{"formula": "Al2O5Sr2", "sg": "P4/mmm", "xc": "DFT-PBEsol", "median energy of the optical transitions [eV]": 9.796}
{"formula": "InO", "sg": "P41212", "xc": "DFT-PBEsol", "median energy of the optical transitions [eV]": 4.745}
{"formula": "2H-WTe2", "sg": "P63/mmc", "case": "+1.5% uniaxial strain along [11-20]", "xc": "DFT (LDA)", "median energy of the optical transitions [eV]": 3.213}